Simulation summary

Task: estimate the DFT (r2SCAN) result for defect chalcopyrite HgAl2Se4 (space group I-4).
Answer: strongest Raman line 133 cm-1, strongest Raman line percent of area 55, strongest Raman line efficiency 2200 ×10⁻⁹ per cm per sr, total Raman efficiency 4100 ×10⁻⁹ per cm per sr and mean electronic permittivity 6.36

Task: estimate the DFT (r2SCAN) result for LHO (La₂Hf₂O₇) (space group #36).
Answer: strongest Raman line 356 cm-1, strongest Raman line percent of area 14, strongest Raman line efficiency 69 ×10⁻⁹ per cm per sr, total Raman efficiency 490 ×10⁻⁹ per cm per sr and mean electronic permittivity 4.30

Task: estimate the DFT (r2SCAN) result for pyrochlore Y₂Pt₂O₇.
Answer: strongest Raman line 521 cm-1, strongest Raman line percent of area 56, strongest Raman line efficiency 600 ×10⁻⁹ per cm per sr, total Raman efficiency 1100 ×10⁻⁹ per cm per sr and mean electronic permittivity 6.37

Task: estimate the DFT (r2SCAN) result for As4 Fe1 Si4 (space group #1).
Answer: strongest Raman line 341 cm-1, strongest Raman line percent of area 13, strongest Raman line efficiency 3400 ×10⁻⁹ per cm per sr, total Raman efficiency 26000 ×10⁻⁹ per cm per sr and mean electronic permittivity 16.12

Q: What does DFT (r2SCAN) give for calcium zinc oxide (CaZnO₂) (space group #33)?
A: The strongest Raman line is 418 cm-1, the strongest Raman line percent of area is 19, the strongest Raman line efficiency is 19 ×10⁻⁹ per cm per sr, the total Raman efficiency is 99 ×10⁻⁹ per cm per sr and the mean electronic permittivity is 3.54.

Task: estimate the DFT (r2SCAN) result for Tm(HCO2)3 (space group R3m).
Answer: strongest Raman line 3078 cm-1, strongest Raman line percent of area 29, strongest Raman line efficiency 100 ×10⁻⁹ per cm per sr, total Raman efficiency 350 ×10⁻⁹ per cm per sr and mean electronic permittivity 2.98

Task: estimate the r2SCAN+rVV10 and r2SCAN result for As4 Ca3 P2 Sr3 (space group #189).
Answer: strongest Raman line 247 cm-1, strongest Raman line percent of area 83, strongest Raman line efficiency 11000 ×10⁻⁹ per cm per sr, total Raman efficiency 13000 ×10⁻⁹ per cm per sr and mean electronic permittivity 7.37

Task: estimate the DFT (r2SCAN) result for dipotassium zinc diphosphate (K₂ZnP₂O₇) (space group #136).
Answer: strongest Raman line 1020 cm-1, strongest Raman line percent of area 29, strongest Raman line efficiency 28 ×10⁻⁹ per cm per sr, total Raman efficiency 97 ×10⁻⁹ per cm per sr and mean electronic permittivity 2.40

Task: estimate the r2SCAN+rVV10 and r2SCAN result for K2HgSnSe4 (space group I-42m).
Answer: strongest Raman line 190 cm-1, strongest Raman line percent of area 54, strongest Raman line efficiency 5700 ×10⁻⁹ per cm per sr, total Raman efficiency 10000 ×10⁻⁹ per cm per sr and mean electronic permittivity 5.95

Q: What does DFT (r2SCAN) give for barium lutetium oxide (BaLu₂O₄) (space group #62)?
A: The strongest Raman line is 293 cm-1, the strongest Raman line percent of area is 13, the strongest Raman line efficiency is 22 ×10⁻⁹ per cm per sr, the total Raman efficiency is 170 ×10⁻⁹ per cm per sr and the mean electronic permittivity is 4.10.

As measured, SiC (phase not stated) has an electronic permittivity of 6.7 (approximate).
Task: estimate the DFT (r2SCAN) result for 18H-carborundum.
Answer: strongest Raman line 787 cm-1, strongest Raman line percent of area 34, strongest Raman line efficiency 53 ×10⁻⁹ per cm per sr, total Raman efficiency 160 ×10⁻⁹ per cm per sr and mean electronic permittivity 6.62

Q: What does r2SCAN+rVV10 and r2SCAN give for BiO(IO3) (space group Pca21)?
A: The strongest Raman line is 653 cm-1, the strongest Raman line percent of area is 12, the strongest Raman line efficiency is 790 ×10⁻⁹ per cm per sr, the total Raman efficiency is 6400 ×10⁻⁹ per cm per sr and the mean electronic permittivity is 5.34.